DFT results

distorted antiperovskite Ca3AsN / r2SCAN / Frohlich binding (hole): 48 meV / Frohlich binding (electron): 46 meV